Calculated properties

formula & space group & method & bulk modulus [GPa] \\
\hline
Hf$_2$GeSiTe$_2$ & #115 & DFT (r2SCAN) & 41 \\
Sn$_2$AgMg & #123 & DFT (r2SCAN) & 60 \\
Ga$_3$Zn$_3$Nb & #166 & DFT (r2SCAN) & 106 \\
Al$_2$InAg$_3$Se$_6$ & #82 & r2SCAN+rVV10 & 58 \\